Calculated properties

compound & symmetry & system & functional & result \\
\hline
Fe$_{5}$GeB$_{2}$ & No. 140 & - & PBEsol+DMFT at 600 K with a fixed double counting & spectral weight on magnetic ions normalised to the total at the poorer edge of the DMFT energy gap, assigned 0 if there is no gap or a broad band sets it 0.00 %; mean persistent Fe moment (DMFT) 1.14 μ_B \\
Li$_{4}$Ni$_{3}$Pd$_{3}$Nb$_{2}$O$_{16}$ & No. 1 & - & r²SCAN+DMFT at 600 K & spectral weight on magnetic ions normalised to the total at the poorer edge of the DMFT energy gap, assigned 0 if there is no gap or a broad band sets it 0.00 % \\
Sr8Ti7VN16 & P4mm & double counting: fixed, bands: r2scan, kelvin: 600 & r²SCAN+DMFT at 600 K with a fixed double counting & spectral weight on magnetic ions normalised to the total at the poorer edge of the DMFT energy gap, assigned 0 if there is no gap or a broad band sets it 0.00 % \\
Ca$_{4}$Ni$_{3}$C$_{5}$ & No. 12 & - & PBEsol+DMFT at 600 K with a fixed double counting & spectral weight on magnetic ions normalised to the total at the poorer edge of the DMFT energy gap, assigned 0 if there is no gap or a broad band sets it 0.00 % \\
Co2PtSn & I-4m2 & double counting: fixed, kelvin: 600 & r²SCAN+DMFT at 600 K with a fixed double counting & spectral weight on magnetic ions normalised to the total at the poorer edge of the DMFT energy gap, assigned 0 if there is no gap or a broad band sets it 0.00 % \\
Nb2CoB2 & P4/mbm & j: 0.43, double counting: fixed, bands: pbesol, kelvin: 600 & PBEsol+DMFT at 600 K with J = 0.43 eV and a fixed double counting & spectral weight on magnetic ions normalised to the total at the poorer edge of the DMFT energy gap, assigned 0 if there is no gap or a broad band sets it 0.00 % \\
ZrTi$_{3}$N$_{4}$ & No. 65 & - & PBEsol+DMFT at 600 K with a fixed double counting & spectral weight on magnetic ions normalised to the total at the poorer edge of the DMFT energy gap, assigned 0 if there is no gap or a broad band sets it 0.00 % \\
FeB2 & Pmmn & double counting: fixed, bands: pbesol, kelvin: 600 & PBEsol+DMFT at 600 K with a fixed double counting & spectral weight on magnetic ions normalised to the total at the poorer edge of the DMFT energy gap, assigned 0 if there is no gap or a broad band sets it 0.00 % \\
Ni$_{3}$Pd$_{13}$Te$_{2}$ & No. 12 & - & r²SCAN+DMFT at 600 K with a fixed double counting & spectral weight on magnetic ions normalised to the total at the poorer edge of the DMFT energy gap, assigned 0 if there is no gap or a broad band sets it 0.00 % \\
Hf$_{4}$NbSn$_{3}$ & No. 140 & - & r²SCAN+DMFT at 600 K with a fixed double counting & spectral weight on magnetic ions normalised to the total at the poorer edge of the DMFT energy gap, assigned 0 if there is no gap or a broad band sets it 0.00 % \\
BaCo$_{3}$N$_{2}$ & No. 164 & double counting: fixed, bands: pbesol, kelvin: 600 & PBEsol+DMFT at 600 K with a fixed double counting & spectral weight on magnetic ions normalised to the total at the poorer edge of the DMFT energy gap, assigned 0 if there is no gap or a broad band sets it 0.00 % \\
CrRu$_{4}$ & No. 166 & double counting: fixed, bands: pbesol, kelvin: 600 & PBEsol+DMFT at 600 K with a fixed double counting & spectral weight on magnetic ions normalised to the total at the poorer edge of the DMFT energy gap, assigned 0 if there is no gap or a broad band sets it 0.00 % \\